Calculations on Ca7Sn6 in Pnma with r²SCAN yield a unit cell volume of 1594 Å³ and a number of formula units Z of 4. Calculations on NaP in C2221 with r²SCAN yield a unit cell volume (16 atoms) of 387.8 Å³. With SCAN, we obtain for WMoGe2Si2 in P4mm, #99 a unit-cell volume (6 atoms) of 84.40 Å³. Calculations on LaAu2In2 in I4/mmm, #139 with r²SCAN yield a conventional cell volume of 240.3 Å³ and a number of formula units Z of 2. Calculations on rock-salt BaTe with GGA-PBEsol yield a cell volume V (8 atoms) of 335.5 Å³. With PET-OMAD-S (machine-learned potential), we obtain for CsYZnSe3 in Cmcm, #63 a unit cell volume (24 atoms) of 698.6 Å³ and a volume per atom of 29.11 Å³. Calculations on Cs2Cu2ZrTe4 in C222 with HSE06 yield a volume of the conventional unit cell of 623.3 Å³, a number of atoms in the cell of 18 and a volume per atom of 34.63 Å³. Calculations on NiPtAs2 in P-3m1, #164 with HSEsol yield a volume of the unit cell (Z = 1) of 60.84 Å³. With GGA-PBE, we obtain for K2HgSnSe4 in I-42m a conventional cell volume of 485.9 Å³, a number of atoms in the cell of 16 and a volume per atom of 30.37 Å³. Calculations on GaAlSb2 in R3m with PET-MAD-S 1.6 (machine-learned potential) yield a conventional cell volume (hexagonal axes, 12 atoms) of 350.9 Å³. Calculations on rock-salt SnAs in Fm-3m, #225 with r2SCAN+rVV10 yield a unit cell volume (Z = 4) of 187.6 Å³. With HSE06, we obtain for SrS in Pm-3m, #221 a unit cell volume of 48.42 Å³ and a number of formula units Z of 1.